Calculated properties

tetragonal Al3 Au4 Cu1 Y2 in P-4m2 / r2SCAN / mean Bader charge (Y): 1.80 e / mean Bader charge (Cu): -0.03 e / mean Bader charge (Au): -2.16 e / mean Bader charge (Al): 1.69 e
C14H19NO3 in Cc / r2SCAN+rVV10 / mean Bader charge (C): 0.25 e / mean Bader charge (H): 0.08 e / mean Bader charge (O): -1.22 e / mean Bader charge (N): -1.30 e
Ir2AuGa2 in P4/mbm / r2SCAN / mean Bader charge (Ir): -0.73 e / mean Bader charge (Au): -0.15 e / mean Bader charge (Ga): 0.81 e
Ti3ZnGa2 in P4/mmm / r2SCAN / mean Bader charge (Ti): 0.99 e / mean Bader charge (Zn): -0.98 e / mean Bader charge (Ga): -0.99 e
Pd6CuAl5 in Immm / r2SCAN / mean Bader charge (Pd): -1.56 e / mean Bader charge (Cu): 0.15 e / mean Bader charge (Al): 1.84 e
Y4NiRh3 in Pmmm / r2SCAN / mean Bader charge (Y): 1.59 e / mean Bader charge (Ni): -1.34 e / mean Bader charge (Rh): -1.67 e
orthorhombic La1 Ni2 Si1 in Cmcm / r2SCAN / mean Bader charge (La): 1.46 e / mean Bader charge (Ni): -0.67 e / mean Bader charge (Si): -0.13 e
tetragonal Ni1 Ru4 Y5 in P4/mmm / r2SCAN / mean Bader charge (Y): 1.50 e / mean Bader charge (Ni): -1.29 e / mean Bader charge (Ru): -1.55 e